Computed values

r²SCAN run on MgHfCu2 (P4/mmm, tetragonal) finished: hafnium 5d occupation number per atom = 3.4, occupied Hf 5d band center relative to the Fermi level = -2.39 eV, copper 3d occupation number per atom = 9.7, occupied Cu 3d band center relative to the Fermi level = -3.44 eV
r²SCAN run on La2Co2Ag (Cmmm) finished: lanthanum 5d occupation number per atom = 2.4, occupied La 5d band center relative to the Fermi level = -1.88 eV, lanthanum 4f occupation number per atom = 0.2, occupied La 4f band center relative to the Fermi level = -1.46 eV, cobalt 3d occupation number per atom = 7.8, occupied Co 3d band center relative to the Fermi level = -2.04 eV
r²SCAN run on CrMnP2 (Pmn21, orthorhombic) finished: chromium 3d occupation number per atom = 5.1, occupied Cr 3d band center relative to the Fermi level = -2.61 eV, manganese 3d occupation number per atom = 5.6, occupied Mn 3d band center relative to the Fermi level = -3.34 eV, phosphorus 3p occupation number per atom = 3.8, occupied P 3p band center relative to the Fermi level = -4.20 eV
r2SCAN+U run on Li2CuNiF6 (P21/c, monoclinic) finished: copper 3d occupation number per atom = 9.1, normalized first moment of the occupied Cu 3d projected density of states about the VBM = -2.90 eV, nickel 3d occupation number per atom = 8.1, normalized first moment of the occupied Ni 3d projected density of states about the VBM = -1.70 eV, fluorine 2p occupation number per atom = 5.8, normalized first moment of the occupied F 2p projected density of states about the VBM = -3.06 eV
r2SCAN+rVV10 run on Rb2NaIn3Br6 (C2/m, monoclinic) finished: rubidium 4p occupation number per atom = 6.0, normalized first moment of the occupied Rb 4p projected density of states about the VBM = -10.16 eV, indium 5s occupation number per atom = 1.9, normalized first moment of the occupied In 5s projected density of states about the VBM = -2.30 eV, indium 5p occupation number per atom = 0.8, bromine 4p occupation number per atom = 5.6
r²SCAN run on HgCrPoO6 (C2/c, monoclinic) finished: mercury 5d occupation number per atom = 9.7, normalized first moment of the occupied Hg 5d projected density of states about the VBM = -5.68 eV, chromium 3d occupation number per atom = 3.9, normalized first moment of the occupied Cr 3d projected density of states about the VBM = -4.58 eV, polonium 6p occupation number per atom = 1.6, normalized first moment of the occupied Po 6p projected density of states about the VBM = -4.86 eV
r²SCAN run on Pb2MnNpS5 (Cmc21, orthorhombic) finished: neptunium 5f occupation number per atom = 3.9, normalized first moment of the occupied Np 5f projected density of states about the VBM = -0.77 eV, sulfur 3p occupation number per atom = 4.7, normalized first moment of the occupied S 3p projected density of states about the VBM = -2.27 eV
r2SCAN+rVV10 run on Ba3In2SnBi6 (P-3m1) finished: barium 5p occupation number per atom = 6.0, occupied Ba 5p band center relative to the Fermi level = -14.13 eV, indium 5s occupation number per atom = 1.7, occupied In 5s band center relative to the Fermi level = -4.58 eV, indium 5p occupation number per atom = 1.6, tin 5s occupation number per atom = 1.7
r2SCAN+rVV10 run on Y8SiAs3Te4 (R-3m, rhombohedral) finished: yttrium 4d occupation number per atom = 2.1, silicon 3p occupation number per atom = 3.3, occupied Si 3p band center relative to the Fermi level = -2.01 eV, arsenic 4s occupation number per atom = 1.5, occupied As 4s band center relative to the Fermi level = -11.34 eV, arsenic 4p occupation number per atom = 4.0
r2SCAN+U run on SnV(PO4)2 (P21/m, monoclinic) finished: phosphorus 3p occupation number per atom = 1.0, normalized first moment of the occupied P 3p projected density of states about the VBM = -8.15 eV, oxygen 2p occupation number per atom = 4.9, normalized first moment of the occupied O 2p projected density of states about the VBM = -5.95 eV
r²SCAN run on Ca2AgZn3Sn4 (P-4m2, tetragonal) finished: tin 5p occupation number per atom = 3.6, occupied Sn 5p band center relative to the Fermi level = -2.86 eV
r2SCAN+rVV10 run on C16H36N4NiO4P2S4 (P-1) finished: sulfur 3p occupation number per atom = 4.5, normalized first moment of the occupied S 3p projected density of states about the VBM = -2.85 eV
r2SCAN+U run on Li4V5O10 (P1, triclinic) finished: vanadium 3d occupation number per atom = 3.1, normalized first moment of the occupied V 3d projected density of states about the VBM = -2.85 eV, oxygen 2p occupation number per atom = 5.1, normalized first moment of the occupied O 2p projected density of states about the VBM = -4.43 eV
r²SCAN run on Ti4Ir2Cu3 (P-3m1, trigonal) finished: titanium 3d occupation number per atom = 2.9, occupied Ti 3d band center relative to the Fermi level = -2.36 eV, iridium 5d occupation number per atom = 8.0, occupied Ir 5d band center relative to the Fermi level = -3.74 eV, copper 3d occupation number per atom = 9.7, occupied Cu 3d band center relative to the Fermi level = -3.36 eV
r2SCAN+rVV10 run on Cs2CeAu2Se4 (C2/m) finished: cesium 5p occupation number per atom = 6.0, normalized first moment of the occupied Cs 5p projected density of states about the VBM = -8.87 eV, cerium 5d occupation number per atom = 2.2, cerium 4f occupation number per atom = 1.1, normalized first moment of the occupied Ce 4f projected density of states about the VBM = -1.08 eV, gold 5d occupation number per atom = 9.6
r²SCAN run on TiCo2Sn2 (Pmmn, orthorhombic) finished: titanium 3d occupation number per atom = 2.9, occupied Ti 3d band center relative to the Fermi level = -2.09 eV, cobalt 3d occupation number per atom = 8.0, occupied Co 3d band center relative to the Fermi level = -1.93 eV, tin 5s occupation number per atom = 1.4, occupied Sn 5s band center relative to the Fermi level = -8.14 eV